compound, symmetry, theory, result
RbWOBr4, "C2/m, #12", r²SCAN+U+rVV10, "electrons per atom (filled shells, Rb 4p) 6.0; band centre from the valence band top (filled shells, Rb 4p) -9.67 eV; electrons per atom (filled shells, W 5d) 3.6; band centre from the valence band top (filled shells, W 5d) -3.73 eV; electrons per atom (filled shells, O 2p) 4.8; band centre from the valence band top (filled shells, O 2p) -4.49 eV"
Ca2NiRuGe2, "P-4m2, #115", r2SCAN, "electrons per atom (filled shells, Ni 3d) 8.9; band centre from the Fermi level (filled shells, Ni 3d) -2.20 eV; electrons per atom (filled shells, Ru 4d) 7.6; band centre from the Fermi level (filled shells, Ru 4d) -2.60 eV; electrons per atom (filled shells, Ge 4s) 1.5; band centre from the Fermi level (filled shells, Ge 4s) -9.17 eV"
Y2Fe3B6, "Cmmm, #65", r2SCAN, "electrons per atom (filled shells, Y 4d) 2.0; band centre from the Fermi level (filled shells, Y 4d) -3.52 eV; electrons per atom (filled shells, Fe 3d) 6.7; band centre from the Fermi level (filled shells, Fe 3d) -2.77 eV; electrons per atom (filled shells, B 2p) 2.6; band centre from the Fermi level (filled shells, B 2p) -4.07 eV"
ordered Y3Mg0.5Zn0.5, "I4/mmm, #139", r2SCAN, "electrons per atom (filled shells, Y 4d) 2.2; band centre from the Fermi level (filled shells, Y 4d) -0.97 eV; electrons per atom (filled shells, Zn 3d) 10; band centre from the Fermi level (filled shells, Zn 3d) -6.95 eV"
C6H13Cl2NO5, "P21, #4", r²SCAN+rVV10, "electrons per atom (filled shells, N 2p) 4.0; band centre from the valence band top (filled shells, N 2p) -6.58 eV; electrons per atom (filled shells, Cl 3p) 5.1; band centre from the valence band top (filled shells, Cl 3p) -2.24 eV"
Ba5Sb3H, "I4/mcm, #140", r²SCAN+rVV10, "electrons per atom (filled shells, Ba 5p) 6.0; band centre from the valence band top (filled shells, Ba 5p) -13.58 eV; electrons per atom (filled shells, Sb 5s) 1.8; band centre from the valence band top (filled shells, Sb 5s) -7.84 eV; electrons per atom (filled shells, Sb 5p) 4.9; band centre from the valence band top (filled shells, Sb 5p) -1.05 eV"
Ba2NiFe10Sn2O22, "P-3m1, #164", r²SCAN+U, "electrons per atom (filled shells, Ba 5p) 5.9; band centre from the valence band top (filled shells, Ba 5p) -10.83 eV; electrons per atom (filled shells, Ni 3d) 8.2; band centre from the valence band top (filled shells, Ni 3d) -2.62 eV; electrons per atom (filled shells, Fe 3d) 5.7; band centre from the valence band top (filled shells, Fe 3d) -5.77 eV"
HfVSe4, "C2/m, #12", r²SCAN+rVV10, "electrons per atom (filled shells, Hf 5d) 2.8; electrons per atom (filled shells, V 3d) 3.7; band centre from the Fermi level (filled shells, V 3d) -2.06 eV; electrons per atom (filled shells, Se 4p) 4.4; band centre from the Fermi level (filled shells, Se 4p) -2.72 eV"
NiPt2B, "Pnma, #62", r2SCAN, "electrons per atom (filled shells, Ni 3d) 8.8; band centre from the Fermi level (filled shells, Ni 3d) -1.75 eV; electrons per atom (filled shells, Pt 5d) 8.9; band centre from the Fermi level (filled shells, Pt 5d) -4.00 eV; electrons per atom (filled shells, B 2p) 2.6; band centre from the Fermi level (filled shells, B 2p) -5.50 eV"
Sr4MnRuO8, "P4/mmm, #123", r²SCAN+U, "electrons per atom (filled shells, Mn 3d) 4.8; band centre from the Fermi level (filled shells, Mn 3d) -4.70 eV; electrons per atom (filled shells, Ru 4d) 5.8; band centre from the Fermi level (filled shells, Ru 4d) -4.50 eV; electrons per atom (filled shells, O 2p) 5.1; band centre from the Fermi level (filled shells, O 2p) -3.45 eV"
C15H10BrNO2, "Cc, #9", r²SCAN+rVV10, "electrons per atom (filled shells, C 2p) 2.7; band centre from the valence band top (filled shells, C 2p) -5.18 eV; electrons per atom (filled shells, H 1s) 0.7; band centre from the valence band top (filled shells, H 1s) -6.12 eV; electrons per atom (filled shells, O 2p) 4.3; band centre from the valence band top (filled shells, O 2p) -4.86 eV"
Ra2LuRuO6, "Fm-3m, #225", r2SCAN, "electrons per atom (filled shells, Lu 5d) 1.4; band centre from the valence band top (filled shells, Lu 5d) -3.33 eV; electrons per atom (filled shells, Lu 4f) 14; band centre from the valence band top (filled shells, Lu 4f) -2.55 eV; electrons per atom (filled shells, Ru 4d) 5.6; band centre from the valence band top (filled shells, Ru 4d) -4.04 eV"
Ni5Zn2As, "I4/mmm, #139", r2SCAN, "electrons per atom (filled shells, As 4p) 3.8; band centre from the Fermi level (filled shells, As 4p) -5.63 eV"
Pd9Sn2Te, "P4/mmm, #123", r2SCAN, "electrons per atom (filled shells, Te 5s) 1.8; band centre from the Fermi level (filled shells, Te 5s) -12.37 eV; electrons per atom (filled shells, Te 5p) 3.9; band centre from the Fermi level (filled shells, Te 5p) -5.24 eV"
Ba2RhIn, "Amm2, #38", r2SCAN, "electrons per atom (filled shells, Ba 5p) 6.0; band centre from the Fermi level (filled shells, Ba 5p) -14.14 eV; electrons per atom (filled shells, Rh 4d) 8.8; band centre from the Fermi level (filled shells, Rh 4d) -1.65 eV; electrons per atom (filled shells, In 5s) 1.6; band centre from the Fermi level (filled shells, In 5s) -5.51 eV"
CsCaIBr2, I4/mcm, r²SCAN+rVV10, "electrons per atom (filled shells, Cs 5p) 6.0; band centre from the valence band top (filled shells, Cs 5p) -6.63 eV; electrons per atom (filled shells, I 5p) 5.7; band centre from the valence band top (filled shells, I 5p) -0.77 eV; electrons per atom (filled shells, Br 4p) 5.8; band centre from the valence band top (filled shells, Br 4p) -1.14 eV"
ScTiAs2, "R-3m, #166", r2SCAN, "electrons per atom (filled shells, As 4p) 4.0; band centre from the Fermi level (filled shells, As 4p) -3.48 eV"
C14H24CuN2O10S4, "P-1, #2", r²SCAN+rVV10, "electrons per atom (filled shells, C 2p) 2.9; band centre from the valence band top (filled shells, C 2p) -5.10 eV; electrons per atom (filled shells, O 2p) 4.9; band centre from the valence band top (filled shells, O 2p) -3.40 eV; electrons per atom (filled shells, S 3p) 2.0; band centre from the valence band top (filled shells, S 3p) -5.39 eV"
La2AgZn3In4, "P-4m2, #115", r2SCAN, "electrons per atom (filled shells, Zn 3d) 9.9; band centre from the Fermi level (filled shells, Zn 3d) -7.53 eV; electrons per atom (filled shells, In 5s) 1.3; band centre from the Fermi level (filled shells, In 5s) -5.78 eV; electrons per atom (filled shells, In 5p) 2.6; band centre from the Fermi level (filled shells, In 5p) -2.50 eV"
Y4Ir3Au, "P4/mmm, #123", r2SCAN, "electrons per atom (filled shells, Y 4d) 2.1; band centre from the Fermi level (filled shells, Y 4d) -2.90 eV; electrons per atom (filled shells, Ir 5d) 8.1; band centre from the Fermi level (filled shells, Ir 5d) -2.55 eV; electrons per atom (filled shells, Au 5d) 9.6; band centre from the Fermi level (filled shells, Au 5d) -5.38 eV"
Zr2Ir2Ga, "C2/c, #15", r2SCAN, "electrons per atom (filled shells, Zr 4d) 2.9; band centre from the Fermi level (filled shells, Zr 4d) -2.51 eV; electrons per atom (filled shells, Ir 5d) 8.0; band centre from the Fermi level (filled shells, Ir 5d) -3.02 eV; electrons per atom (filled shells, Ga 4s) 1.2; band centre from the Fermi level (filled shells, Ga 4s) -7.32 eV"
C10H6N2O4, "C2/c, #15", r²SCAN+rVV10, "electrons per atom (filled shells, C 2p) 2.6; band centre from the valence band top (filled shells, C 2p) -4.74 eV; electrons per atom (filled shells, H 1s) 0.7; band centre from the valence band top (filled shells, H 1s) -5.72 eV; electrons per atom (filled shells, O 2p) 4.5; band centre from the valence band top (filled shells, O 2p) -3.21 eV"
Ag2HgGeSeS3, "Cm, #8", r2SCAN, "electrons per atom (filled shells, Ge 4p) 2.2; electrons per atom (filled shells, Se 4p) 4.7; band centre from the valence band top (filled shells, Se 4p) -2.74 eV; electrons per atom (filled shells, S 3p) 4.8; band centre from the valence band top (filled shells, S 3p) -3.19 eV"
K4AmP2S8, "Ibam, #72", r²SCAN+rVV10, "electrons per atom (filled shells, S 3p) 4.7; band centre from the valence band top (filled shells, S 3p) -4.18 eV"